r2SCAN with HSE06 band edges gives La on Ba's site in BaMgAsF in P4/nmm (in the growth that favours it most) (remark: further charges may be stable) an energy of formation for net charge +1 with the electron chemical potential at the VBM of -1.22 eV.

DFT-r2SCAN predicts that the (011) surface plane of Cs2Rb8Cr11Te16 in No. 1 has a surface energy σ of 0.2 J/m².

r2SCAN+rVV10 predicts that Ca4Ru in No. 72 has a ħω_p (intraband, unscreened) of 3.67 eV, a smallest principal value of unscreened ħω_p of 3.45 eV, a lowest plasmon energy ħω_pl of 8.14 eV, a −ε′/ε″ (633 nm) of 0.57, a solar absorptance of an opaque sample of 40 % and a luminous transmittance T_lum for a 10 nm thin film of 46 %.

r2SCAN+SOC predicts that Fe4GaGe3 in No. 146 has a magnetic anisotropy constant K of 0.50 MJ/m³, a magnetocrystalline anisotropy (MCA) of 0.081 meV per magnetic atom, a magnetocrystalline anisotropy field μ₀H_A of 1.5 T, a magnetic hardness parameter √(K/(μ₀M_s²)) of 0.92, an upper bound on (BH)_max of 147 kJ/m³ and a total spin magnetisation (μ₀M_spin) of 0.86 T.

DFT-r2SCAN gives La2Pt4Ge3P in No. 115 a density of states at the Fermi level of 0.57 per eV per atom.

r2SCAN+rVV10 shifted to the HSE06 gap predicts that RbMnPuSe3 in P21/m has a calculated excess of the optical onset over the energy gap of 0.39 eV, an E_onset (direct absorption, α = 10/μm) of 3.29 eV, a linear absorption coefficient (direct transitions, 589 nm) of 0.00 per μm and a maximum theoretical PV efficiency for a 0.5-micrometer-thick absorber (direct absorption only) of 10.3 %.

r2SCAN+rVV10 gives In4SnSe4 in No. 205 a mean atomic volume of 29 Å³/atom.

r2SCAN+rVV10 predicts that La4BiPS2 in No. 10 has a zz component of the Bi electric-field-gradient tensor in its principal axis system of -3.55 ×10²¹ V/m², an EFG asymmetry parameter η at the Bi site of 0.75, an abs(CQ) for Bi of 36.2 MHz, a highest Bi NQR frequency of 5.75 MHz, a zz component of the P electric-field-gradient tensor in its principal axis system of 0.46 ×10²¹ V/m² and an EFG asymmetry parameter η at the P site of 0.06.

DFT-r2SCAN predicts that CaSiTeO6 in No. 149 (temperature: 300) has a r2SCAN Boltzmann-transport lattice thermal conductivity κl along the best-conducting direction at room temperature of 17.11 W/m-K, a r2SCAN-BTE orientationally averaged lattice thermal conductivity at room temperature in the isotopically pure limit of 13.72 W/m-K, a four-phonon scattering fraction for heat-carrying modes at room temperature from the Boltzmann transport equation with r2SCAN of 3.0 %, a mean free path above which phonons carry half of the heat at room temperature (Boltzmann transport, r²SCAN) of 46.0 nm, a lattice thermal conductivity κa at room temperature from r2SCAN BTE calculations of 17.11 W/m-K and a κph(300 K) parallel to b from the Peierls–Boltzmann equation at the r²SCAN level of 17.11 W/m-K.

DFT-r2SCAN predicts that Ti6SiC4 in No. 63 has a real part of the relative permittivity at 633 nm of 9.5 and a dielectric loss factor ε″ at 633 nm wavelength of 22.

DFT-r2SCAN gives BaCu2Si3 in No. 63 an occupation n_5p per Ba atom of 6.0, a barium 5p band centre (filled states only, Fermi level at zero) of -12.86 eV, an occupation n_3d per Cu atom of 9.7, a copper 3d band centre (filled states only, Fermi level at zero) of -3.22 eV, an occupation n_3p per Si atom of 3.2 and a silicon 3p band centre (filled states only, Fermi level at zero) of -2.85 eV.

DFT-r2SCAN gives LiAgSc2Se4 in No. 10 an energy separation between the two highest valence bands of 0.01 eV.

r2SCAN+SOC predicts that n-type carriers in Ba2HfTe2S2 in No. 139 (remark: The undoped crystal's own electrons and holes change the coefficient by 10 μV/K or more up to 10¹⁹ per cm³ at 600 K and up to 10¹⁹ at 900 K, and the second set's often at heavier doping and lower temperature too. Those values hang on the gap, and on giving electrons and holes the same relaxation time. r2SCAN usually makes a gap too narrow. HSE06 gives these bands a gap of 0.56 eV) has a Seebeck coefficient α for a doping density of 1e+18/cm³ at 600 K of -134 μV K⁻¹, a Seebeck coefficient α for a doping density of 1e+19/cm³ at 600 K of -267 μV K⁻¹ and a Seebeck coefficient α for a doping density of 1e+20/cm³ at 600 K of -116 μV K⁻¹.

vdW-DF3-opt1 gives Nb3Si2 in No. 127 a mean density of states in a window of roughly ±0.4 eV centred on EF of 0.599 states/eV per atom.

DFT-PBEsol gives ScAlN2 in No. 129 an elastic modulus C44 of 197.9 GPa, a VRH Poisson's ratio of 0.193, a longitudinal sound velocity vl (polycrystalline) of 10.40 km s⁻¹, a vt (polycrystal) of 6.417 km s⁻¹ and a Debye temperature ΘD from the average sound velocity of 981.5 K.

r2SCAN+rVV10 predicts that CoTiTe2 in Cmce has a Fermi-level DOS including spin-orbit effects of 0.20 per eV per atom.

r2SCAN shifted to the HSE06 gap predicts that CsCoIO6 in No. 149 has a static index of refraction (electronic only) of 1.93, a high-frequency relative permittivity of 3.71, a refractive index at 589 nm of 1.99, a birefringence Δn at long wavelengths of 0.178, a double refraction for 589 nm light of 0.218 and an Abbe no. of 17.

HSE06+SOC gives Ba2Bi2O7 in No. 74 an intrinsic charge-carrier density (ni, 900 K) of 1.4e+16 per cm³.

r2SCAN+rVV10 predicts that Ca3Sn2S7 in P63 has a Ca c-axis RMS displacement at 298 K of 0.112 angstrom, a u_rms,⊥c(Ca, 298 K) of 0.115 angstrom, a Sn c-axis RMS displacement at 298 K of 0.087 angstrom, a u_rms,⊥c(Sn, 298 K) of 0.112 angstrom, a S c-axis RMS displacement at 298 K of 0.106 angstrom and a u_rms,⊥c(S, 298 K) of 0.115 angstrom.

DFT-r2SCAN predicts that pyrite-type gold diantimonide has an ε″ (interband, 0.5 eV) of 59, an ε″ (interband, 0.75 eV) of 34, an ε″ (interband, 1 eV) of 23, an ε″ (interband, 1.25 eV) of 32, an ε″ (interband, 1.5 eV) of 39 and an ε″ (interband, 2 eV) of 32.

PET-OMat-S (machine-learned potential) gives Sr2IrCu in R3m an E_form of -0.2 eV atom⁻¹.

DFT-r2SCAN predicts that YAgAl4Ge2 in R-3m has an abs(CQ) for Ge of 10.4 MHz and a highest Ge NQR frequency of 1.74 MHz.

DFT-r2SCAN predicts that YRuGeSi in No. 11 has an ε″ (interband, 0.5 eV) of 29, an ε″ (interband, 0.75 eV) of 24, an ε″ (interband, 1 eV) of 16, an ε″ (interband, 1.25 eV) of 16, an ε″ (interband, 1.5 eV) of 16 and an ε″ (interband, 2 eV) of 13.

DFT-PBEsol gives In4NSb3 in No. 121 a bulk elastic modulus of 55 GPa.

r2SCAN+U+rVV10 and HSE06 predicts that MnPO3F·2H2O in No. 2 has a high-frequency relative permittivity of 2.46, an ε_ion of 3.51, an index of refraction of 1.57, a n_max − n_min of 0.062, a sub-bandgap reflectance of 0.049 and a clamped-ion polarisability of 8.65 Å³ per formula unit.

r2SCAN shifted to the HSE06 gap predicts that NaLaSiO4 in No. 62 has a static index of refraction (electronic only) of 1.75, a high-frequency relative permittivity of 3.08, a refractive index at 589 nm of 1.78, a birefringence Δn at long wavelengths of 0.038, a double refraction for 589 nm light of 0.039 and an Abbe no. of 52. In the lab, NaLaSiO4 (phase not stated) shows a refractive index of 1.867 (at 589 nm, middle principal value).

r2SCAN+rVV10 predicts that C16H10BrNO2 in P-1 has a bulk-to-shear modulus ratio of 2.11, a longitudinal speed of sound of 3.27 km s⁻¹, a shear sound velocity of 1.76 km s⁻¹, a Debye sound velocity vD of 1.97 km s⁻¹, a T_Debye of 266 K and a minimum lattice thermal conductivity of 0.78 W/m-K.

DFT-r2SCAN predicts that Mg3NiGa3Ge2 in No. 189 has a zz component of the Ge electric-field-gradient tensor in its principal axis system of -4.61 ×10²¹ V/m², an EFG asymmetry parameter η at the Ge site of 0.00, an abs(CQ) for Ge of 21.8 MHz and a highest Ge NQR frequency of 3.64 MHz.

r2SCAN, against HSE06's band edges gives Ni at the Al position (NiAl) in Cu2Al2Se3S in No. 5 a depth of the donor charge transition level from the CBM of 2.42 eV, an acceptor charge transition level referenced to the VBM of 1.01 eV and a trap depth of the deepest defect level, relative to the nearest band edge of 1.01 eV.

DFT-r2SCAN predicts that Y4Ta2Sn3C3 in No. 15 has a plasma energy of 2.48 eV, an RMS Fermi velocity of 3.64 ×10⁵ m/s, a resistivity–mean free path product (ρλ) of 30.7 ×10⁻¹⁶ Ω m², a smallest intraband plasma frequency of 1.54 eV, a largest principal plasma frequency of 3.08 eV and a resistivity scaling figure of merit ρλ for the best axis of 20.6 ×10⁻¹⁶ Ω m².

r2SCAN+U gives Sn2MoO6 in No. 136 a % change in a per 1% change in cell volume of 0.40 and a percentage change in lattice constant c for a volume change of 1% of 0.21.

DFT-r2SCAN predicts that Hf8C5 in R-3m has a shear elastic modulus of 115 GPa, a modulus of elasticity of 283 GPa, a Poisson ratio of 0.24, a density ρ of 12.5 g/cm³, a bulk modulus B of 178 GPa and a universal anisotropy index (5G_V/GR + KV/KR − 6) of 0.21.